According to DFT (r2SCAN), CaAlPO [Pmc21] (remark: signs depend on the cell's orientation) has a second-order NLO tensor element d33 of -3.07 pm/V, a second-order NLO tensor element d32 of 1.51 pm/V and a second-order NLO tensor element d31 of 1.13 pm/V.

According to DFT (r2SCAN), berlinite-type boron orthophosphate (remark: signs depend on the cell's orientation) has a second-order NLO tensor element d11 of 0.71 pm/V.

According to DFT (r2SCAN), orthorhombic RuAsP [Pmn2₁, orthorhombic] (remark: signs depend on the cell's orientation) has a second-order NLO tensor element d33 of 62.1 pm/V, a second-order NLO tensor element d31 of 43.0 pm/V and a second-order NLO tensor element d32 of 15.0 pm/V.